Calculated properties

Calculations on ordered Ba0.25Ca0.75O in Cmmm with mBEEF yield a cell volume V of 256.5 Å³ and a number of atoms in the cell of 16.
Calculations on strontium iron tungstate in Fm-3m with PET-OMat-S (machine-learned potential) yield a cell volume of 517.7 Å³ and a number of formula units Z of 4.